Calculated properties

r2SCAN run on TaCuSi [Pnma] finished: bulk modulus = 207 GPa
r2SCAN+rVV10 run on LaLuO3(001)/Y3Al5O12(110) finished: shortest distance across the interface = 1.75 Å
HSE06 run on β-gallia [C2/m], O_i–F_O complex (remark: the host may rearrange around F_O–O_i(+2)) finished: total magnetization for charge state q = +2 = 1 Bohr magnetons
r2SCAN+rVV10 run on amorphous Si58Al24Sr11B7 oxide (remark: a learned potential made the glass) finished: volumetric mass density = 2.615 g/cc, Young modulus = 65.438 GPa, average cation CN = 4.280, average bond length = 1.827 Å, ΔE_form = -3.045 eV atom⁻¹
r2SCAN+rVV10 run on CsAgPaS3 [Cmcm] finished: principal component of the electric field gradient at the cesium site = 6.98 ×10²¹ V/m², asymmetry parameter of the electric field gradient at Cs = 0.10, Cs NQCC (absolute value) = 0.579 MHz, highest pure quadrupole resonance frequency of cesium = 0.124 MHz, principal component of the electric field gradient at the silver site = -3.99 ×10²¹ V/m², asymmetry parameter of the electric field gradient at Ag = 0.44
r2SCAN run on Zr3PdPt2Al3 [P-62m] finished: average Bader volume of Zr = 13.9 Å³, average Bader volume of Pd = 29.3 Å³, average Bader volume of Pt = 29.7 Å³, average Bader volume of Al = 9.7 Å³
G₀W₀@HSE06 with spin-orbit coupling run on NaHgAs [Pnma], start: HSE06 finished: G₀W₀ margin of the topological class = 0.74 eV, signed inversion gap at the G0W0 level (negative when bands are inverted) = -0.74 eV, persistent inversion energy in the single-shot GW approximation = -0.74 eV
r2SCAN+rVV10 run on C5H8ClN3 [C2/m] finished: distance to the convex hull = 117 meV/atom, E_coh per atom = 4.54 eV atom⁻¹, ρ_calc = 1.51 g/cc
r2SCAN run on LiEu2RuO6 [P21/c] finished: electron effective mass at 16° from the normal to the bc plane = 11 m0, effective electron mass at 16° to the c direction = 27 m0
r2SCAN with HSE06 band edges run on Zn2AlO2N [Cmc21], O vacancy (remark: further charges may be stable) finished: zero-phonon transition energy for electron capture by the q = +2 defect = 1.74 eV, Franck–Condon relaxation energy on electron trapping by the +2 charge state = 0.96 eV, mean phonon energy of the q → q − 1 electron-capture transition with q = +2 = 35 meV, Huang–Rhys factor S (lower bound, electron capture, q = +2) = 27.1, classical barrier for nonradiative electron capture in the +2 charge state = 0.16 eV, PL peak position for radiative electron capture by the +2 charge state = 0.78 eV
r2SCAN+U run on BaYCuCoO5 [P4mm], at 600 K finished: median velocity of phonons carrying heat along the worst-conducting direction = 2.0 km/s, median lifetime of phonons carrying heat along the worst-conducting direction = 6.7 ps
HSE06 run on ε-tantalum(III) nitride [P-62m], Ca_Ta defect (3-fold site), 1 in 18 finished: N(E) within ~0.4 eV of EF = 0.130 states/eV per atom
r2SCAN run on Sr2Pt4AgAs3 [P-4m2] finished: unscreened free-carrier plasma energy ħω_p = 4.26 eV, minimum unscreened plasma energy over polarizations = 3.67 eV, energy of the lowest plasmon mode = 13.45 eV, solar-weighted absorptance of an optically thick sample = 49 %, visible light transmission (VLT) through a 10 nm film = 32 %, width of the hyperbolic frequency range = 0.00 eV
r2SCAN+U run on TaMo2O8 [Cm], V_O^0 defect, site 2a at 0.67 0 0.46, O-rich finished: change in total magnetic moment = 2 Bohr magnetons
r2SCAN+U run on PbMg24Zn4Ni3O32 [I4/mmm], (103) surface (remark: perhaps lowered by a distortion) finished: γ_surf = 1.29 J/m^2
r2SCAN+D3(BJ) run on C18H10F2N2O4 [P-1], at 2 GPa (remark: doubtful: two programs disagree under rVV10) finished: shortest F–X distance (X in the first shell) = 1.340 Å, longest F–neighbour distance in the first coordination sphere = 1.340 Å
r2SCAN with HSE06 band edges run on Bi2CuSbO6 [P21/c], Si_Sb defect (remark: further charges may be stable) finished: zero-phonon transition energy for electron capture by the q = 0 defect = 2.19 eV, Franck–Condon relaxation energy on electron trapping by the 0 charge state = 0.53 eV, mean phonon energy of the q → q − 1 electron-capture transition with q = 0 = 40 meV, classical barrier for nonradiative electron capture in the 0 charge state = 1.30 eV, PL peak position for radiative electron capture by the 0 charge state = 1.66 eV, full width at half maximum of the emission band at room temperature for electron capture at charge 0 = 0.43 eV
r2SCAN run on Ba3SrNb2O9 [P63/m] (remark: without LO-TO splitting) finished: top zone-centre optical mode = 807 1/cm
r2SCAN+U run on CaV(CO3)2 [R-3] finished: magnetization M = 0.30 Bohr magnetons per atom
r2SCAN + spin-orbit coupling run on In4AsP3 [Amm2], positive charge carriers (holes) (remark: The undoped crystal's own electrons and holes change the coefficient by 10 μV/K or more up to 10¹⁸ per cm³ at 900 K, and the second set's often at heavier doping and lower temperature too. Those values hang on the gap, and on giving electrons and holes the same relaxation time. r2SCAN usually makes a gap too narrow. HSE06 gives these bands a gap of 1.06 eV) finished: maximum PF/τ at room temperature with a Seebeck coefficient of at least 100 μV/K in magnitude = 9.2 ×10¹⁰ W/(m K² s)
r2SCAN+U run on NiGe2SiO7 [P21] finished: V/N = 10.6 A^3/atom
LDA run on SbAsO4 [I41/a] (remark: doubtful: the cell is unstable against strain in DFT) finished: bulk modulus = 146 GPa
r2SCAN run on ScPd6Cu [Fm-3m] finished: average Bader volume of Sc = 9.6 Å³, average Bader volume of Pd = 16.4 Å³, average Bader volume of Cu = 11.7 Å³
r2SCAN run on BaCa5Zn6 [Cmmm] finished: single-crystal elastic constant C11 = 68.0 GPa, single-crystal elastic constant C12 = 9.4 GPa, single-crystal elastic constant C13 = 22.8 GPa, single-crystal elastic constant C22 = 65.4 GPa, single-crystal elastic constant C23 = 23.8 GPa, single-crystal elastic constant C33 = 50.6 GPa
r2SCAN run on ScGaAl6 [Cmmm] finished: principal component of the electric field gradient at the scandium site = 1.25 ×10²¹ V/m², asymmetry parameter of the electric field gradient at Sc = 0.73, Sc NQCC (absolute value) = 6.66 MHz, highest pure quadrupole resonance frequency of scandium = 1.35 MHz, principal component of the electric field gradient at the gallium site = -4.71 ×10²¹ V/m², asymmetry parameter of the electric field gradient at Ga = 0.18
HSE06 run on NiCoSnF6 [P312] finished: calculated Eg^dir = 4.57 eV, calculated band gap in the presence of spin-orbit coupling = 4.56 eV
r2SCAN run on Y3Ni2RhIn3 [P-62m] finished: 4d-projected local density of states at the Fermi level per eV per yttrium atom = 1.13, 3d-projected local density of states at the Fermi level per eV per nickel atom = 0.51, 4d-projected local density of states at the Fermi level per eV per rhodium atom = 0.62, 5s-projected local density of states at the Fermi level per eV per indium atom = 0.028, 5p-projected local density of states at the Fermi level per eV per indium atom = 0.83
r2SCAN run on AgPdSe4 [P2/m] finished: worst-axis ρ0λ = 51.7 ×10⁻¹⁶ Ω m²
r2SCAN run on Ca2Zn3Ga4Ge(001) slab [P-4m2], Zn-terminated, with 2 Ga beneath finished: WF = 3.59 eV
r2SCAN run on Y2AgIn [Fm-3m] finished: ε2^inter(3 eV) = 10, ε2^inter(5 eV) = 3.9
r2SCAN run on K2NaPaO4 [P2/m] finished: calculated minimum direct band gap with spin-orbit coupling = 3.33 eV
r2SCAN run on Ti3B3N(010) slab [Cmcm] finished: γ_surf = 2.10 J/m^2